BaAlB4O8(OH)·H2O (C2/c) by r2SCAN → distance to the next valence band 0.00 eV
WNi4P16 (C2/c) by r2SCAN → formation energy -0.31 eV per atom